When MgAl2GeO6 in R-3 is calculated with DFT-PBEsol, the unit-cell volume (hexagonal axes, Z = 3) is 301.5 Å³. We ran GFN1-xTB (tight binding) on GaB4N3As2 in R3m and found that its unit-cell volume (hexagonal axes) is 307.2 Å³ and its number of atoms in the cell is 30. We ran DFT-PBEsol on YScGaN3 in P3m1 and found that its unit-cell volume (Z = 1) is 69.60 Å³ and its volume per atom is 11.60 Å³. We ran BEEF-vdW on YCuW2O8 in P-1 and found that its unit-cell volume (Z = 1) is 162.2 Å³. We ran r2SCAN+rVV10 on La27BiAs26 in Pm-3m and found that its unit-cell volume (Z = 1) is 1409 Å³. When TaPt6Ge in P4/mmm is calculated with DFT-PBEsol, the unit-cell volume is 122.2 Å³, the number of atoms in the cell is 8 and the volume per atom is 15.28 Å³. We ran SCAN on indium in P63/mmc and found that its unit-cell volume (4 atoms) is 103.7 Å³ and its volume per atom is 25.92 Å³. We ran r2SCAN+D4 on GST in Cm and found that its unit-cell volume is 554.6 Å³ and its number of atoms in the cell is 18. We ran DFT-PBEsol on HgZn3S2Se2 in P3m1 and found that its unit-cell volume (8 atoms) is 178.4 Å³ and its volume per atom is 22.31 Å³. We ran r2SCAN+rVV10 on Na3(SH)(SeH)2 in Cm and found that its unit-cell volume (18 atoms) is 326.0 Å³. When CsLu2Zr2N5 in R-3m is calculated with DFT (r2SCAN), the unit-cell volume (hexagonal axes, Z = 3) is 441.0 Å³ and the volume per atom is 14.70 Å³. We ran DFT (r2SCAN) on Na4Pb3O8 in R-3m and found that its unit-cell volume (hexagonal axes) is 616.5 Å³, its number of atoms in the cell is 45 and its volume per atom is 13.70 Å³.